DFT results

Within r2SCAN, La1 Mg2 Pd2 Sn2 (space group R-3m) is found to have a ⟨V_Bader⟩(La) of 24.6 Å³, a ⟨V_Bader⟩(Mg) of 6.4 Å³, a ⟨V_Bader⟩(Pd) of 27.1 Å³ and a ⟨V_Bader⟩(Sn) of 31.2 Å³.

Within r2SCAN+U+rVV10, Mn3F8·12H2O (space group P-1) is found to have a ⟨V_Bader⟩(Mn) of 8.5 Å³, a ⟨V_Bader⟩(O) of 18.1 Å³, a ⟨V_Bader⟩(H) of 1.7 Å³ and a ⟨V_Bader⟩(F) of 15.2 Å³.

CaY5Zn4 (space group P4/mmm) was studied in r2SCAN, where its ⟨V_Bader⟩(Ca) equals 20.0 Å³, its ⟨V_Bader⟩(Y) equals 23.7 Å³ and its ⟨V_Bader⟩(Zn) equals 29.4 Å³.

Ba2 S6 Tl3 U1 (space group C2/m) was studied in r2SCAN+rVV10, where its ⟨V_Bader⟩(Tl) equals 32.6 Å³, its ⟨V_Bader⟩(Ba) equals 27.3 Å³, its ⟨V_Bader⟩(U) equals 18.6 Å³ and its ⟨V_Bader⟩(S) equals 31.0 Å³.